Computed values

| Compound | Symmetry | Functional | Heat capacity at constant pressure at 300 K by a learned potential [J/(mol K)] | lab value |
|---|---|---|---|---|
| SrIr2O4 | Pnma | a learned potential, quasi-harmonic to first order, at constant pressure, on a structure that the potential relaxed and DFT didn't | 133.0 | - |
| Lu3Au3Sb4 | I-43d, No. 220 | a learned potential, quasi-harmonic to first order, at constant pressure, on a structure that the potential relaxed and DFT didn't | 248 | - |
| K2Ba2Mg7Ga4F24 | Fd-3m | a learned potential, quasi-harmonic to first order, at constant pressure, without any electrons' part, on a structure that the potential relaxed and DFT didn't | 878 | - |
| Ba4Os6O19 | I23, No. 197 | a learned potential, quasi-harmonic to first order, at constant pressure, without any electrons' part, on a structure that the potential relaxed and DFT didn't | 560 | - |
| double perovskite LiLa2SbO6 | - | a learned potential, quasi-harmonic to first order, at constant pressure, without any electrons' part, on a structure that the potential relaxed and DFT didn't | 199 | - |
| chalcopyrite ZnSiP2 | I-42d | a learned potential, quasi-harmonic to first order, at constant pressure, without any electrons' part, on a structure that the potential relaxed and DFT didn't | 83.2 | - |
| Ni3Te2 | P21/m | a learned potential, quasi-harmonic to first order, at constant pressure, on a structure that the potential relaxed and DFT didn't | 121.5 | - |
| chalcopyrite ZnGeP2 | I-42d, No. 122 | a learned potential, quasi-harmonic to first order, at constant pressure, without any electrons' part, on a structure that the potential relaxed and DFT didn't | 87.2 | heat capacity = 78.4 J/(mol K) (single crystal) |
| CuZn10Mn13Te24 | C222 | a learned potential, quasi-harmonic to first order, at constant pressure, without any electrons' part, on a structure that the potential relaxed and DFT didn't | 1157 | - |
| HfW4C5 | R-3m, No. 166 | a learned potential, quasi-harmonic to first order, at constant pressure, without any electrons' part, on a structure that the potential relaxed and DFT didn't | 176 | - |
| VSi2 | P6_222, No. 180 | a learned potential, quasi-harmonic to first order, at constant pressure, on a structure that the potential relaxed and DFT didn't | 63.3 | heat capacity = 63.45 J/(mol K) (298.15 K) |
| GaTi3N2 | P63/mmc | a learned potential, quasi-harmonic to first order, at constant pressure, without any electrons' part, on a structure that the potential relaxed and DFT didn't | 118.2 | - |
| SmBi3Cr4O12 | Pm, No. 6 | a learned potential, quasi-harmonic to first order, at constant pressure, on a structure that the potential relaxed and DFT didn't | 402 | - |
| CaTa4O11 | P6322 | a learned potential, quasi-harmonic to first order, at constant pressure, on a structure that the potential relaxed and DFT didn't | 299 | - |
| Ti3CAs | Cmcm | a learned potential, quasi-harmonic to first order, at constant pressure, without any electrons' part, on a structure that the potential relaxed and DFT didn't | 103.0 | - |
| CeReCo | Imma, No. 74 | a learned potential, quasi-harmonic to first order, at constant pressure, without any electrons' part, on a structure that the potential relaxed and DFT didn't | 72.9 | - |
| Y4Cr2TaSbO14 | C2/m, No. 12 | a learned potential, quasi-harmonic to first order, at constant pressure, on a structure that the potential relaxed and DFT didn't | 420 | - |
| Be3(BO3)(CO3)(OH) | P1 | a learned potential, quasi-harmonic to first order, at constant pressure, on a structure that the potential relaxed and DFT didn't | 164 | - |
| Li3Au2In3 | R3m, No. 160 | a learned potential, quasi-harmonic to first order, at constant pressure, without any electrons' part, on a structure that the potential relaxed and DFT didn't | 193.6 | - |
| Mn2FeNbO6 | R3, No. 146 | a learned potential, quasi-harmonic to first order, at constant pressure, without any electrons' part, on a structure that the potential relaxed and DFT didn't | 198 | - |
| YPtAsO6 | P312, No. 149 | a learned potential, quasi-harmonic to first order, at constant pressure, without any electrons' part, on a structure that the potential relaxed and DFT didn't | 158.4 | - |
| cobalt blue (CoAl2O4) | - | a learned potential, quasi-harmonic to first order, at constant pressure, without any electrons' part, on a structure that the potential relaxed and DFT didn't | 118.3 | heat capacity = 132.23 J/(mol K) (298 K) |
| CuMn2InTe4 | I-42m, No. 121 | a learned potential, quasi-harmonic to first order, at constant pressure, without any electrons' part, on a structure that the potential relaxed and DFT didn't | 193.6 | - |
| MgZnTi2O6 | R3, No. 146 | a learned potential, quasi-harmonic to first order, at constant pressure, without any electrons' part, on a structure that the potential relaxed and DFT didn't | 187 | - |
| CuAl5S8 thiospinel | - | a learned potential, quasi-harmonic to first order, at constant pressure, without any electrons' part, on a structure that the potential relaxed and DFT didn't | 300 | - |
| Sr7PtSn8O24 | P4mm, No. 99 | a learned potential, quasi-harmonic to first order, at constant pressure, without any electrons' part, on a structure that the potential relaxed and DFT didn't | 804 | - |
| sulvanite-type Cu3NbS4 | - | a learned potential, quasi-harmonic to first order, at constant pressure, without any electrons' part, on a structure that the potential relaxed and DFT didn't | 180.8 | - |
| TlSe-type TlInSe2 | - | a learned potential, quasi-harmonic to first order, at constant pressure, without any electrons' part, on a structure that the potential relaxed and DFT didn't | 100.8 | - |
| rock-salt YSe | Fm-3m | a learned potential, quasi-harmonic to first order, at constant pressure, without any electrons' part, on a structure that the potential relaxed and DFT didn't | 48.6 | - |
| Cu2Sb-type MnAlGe | P4/nmm | a learned potential, quasi-harmonic to first order, at constant pressure, without any electrons' part, on a structure that the potential relaxed and DFT didn't | 69.0 | - |
| Ca4Al6O12Te | I-43m, No. 217 | a learned potential, quasi-harmonic to first order, at constant pressure, without any electrons' part, on a structure that the potential relaxed and DFT didn't | 405 | - |
| NdVO3 | P2_1/m, No. 11 | a learned potential, quasi-harmonic to first order, at constant pressure, without any electrons' part, on a structure that the potential relaxed and DFT didn't | 99.5 | - |